Computed values

cubic LiPd2Be (Fm-3m, no. 225)
functional: DFT-r2SCAN
density ρ: 8.13 g cm⁻³
formation energy with respect to competing phases: -14 meV/atom
atomisation energy per atom: 3.93 eV/atom
total DOS at the Fermi energy: 0.17 per eV per atom

non-crystalline Ni0.84Hf0.11Mo0.05
functional: DFT-r2SCAN
remark: a learned potential made the glass
density ρ: 10.289 g cm⁻³
formation energy E_f: -0.086 eV/atom